First-principles data

* Ir₅RhLa₈ (No. 82): r2SCAN electrons per atom (filled shells, Ir 5d) 8.1, band centre from the Fermi level (filled shells, Ir 5d) -2.27 eV
* interface between crystalline HfTi and a-Al₂O₃: r2SCAN with HSE06 band edges (remark: a learned potential made the glass; doubtful) hole barrier 4.758 eV
* Ga₂Nb₂Zr (No. 127): r2SCAN unscreened plasma energy of free electrons 4.15 eV, least unscreened plasma energy over polarisations 3.30 eV, lowest plasmon 18.39 eV, sunlight absorbed by an opaque piece 47 %, daylight through a 10 nm film 26 %, width of hyperbolic range 0.00 eV
* VCu₃SSe₃ (No. 160): HSE12s bulk modulus 32 GPa
* GaAl₂K₃Sb₃H₃ (No. 8): r2SCANh computed band gap 2.19 eV
* CuAg₆F₈ (No. 12): r2SCAN+U nearest neighbours (Cu–F) 1.93 Å, nearest neighbours (Ag–F) 2.36 Å
* Pd₃BaSb₄ (No. 63), (1 0 0) surface: r2SCAN work function 3.93 eV
* Pnma SrSnO3(001) on I-42d CuInSe2(110): r2SCAN+rVV10 with HSE06 band edges valence offset (film less substrate) -2.45 eV, conduction offset (film less substrate) 0.381 eV
* Al₅Cu (No. 164): r2SCAN+SOC volume 15.1 Å³/atom
* antiperovskite Sr₃GeO (No. 62): r2SCAN+rVV10 electron effective mass 0.25 m_e
* TiLaGe₃ (No. 194), (10-10) surface, top layer Ge, then La: r2SCAN surface energy 1.15 J/m2
* La₂S₂Se (No. 71): PET-OMat-S+D3(BJ) (machine-learned potential) formation energy -2.15 eV/atom
* GaTl₂NaF₆ (No. 164): r2SCAN electron effective mass 0.65 m_e
* Zr₃N₂S (No. 194): r2SCAN field gradient Vzz (N) -0.34 ×10²¹ V/m², field gradient's asymmetry (N) 0.00, quadrupole coupling size (N) 0.166 MHz, highest NQR line (N) 0.125 MHz, field gradient Vzz (S) 4.53 ×10²¹ V/m², field gradient's asymmetry (S) 0.00
* UBa₂Cs₂S₆ (No. 12): r2SCAN + SOC valence spin splitting 0.00 meV, valence spin splitting coefficient α 0.00 eV Å, conduction spin splitting 0.00 meV, conduction spin splitting coefficient α 0.00 eV Å
* Sr2Cu5Al5 (Amm2): r2SCAN resistivity times mean free path along worst axis 25.8 ×10⁻¹⁶ Ω m²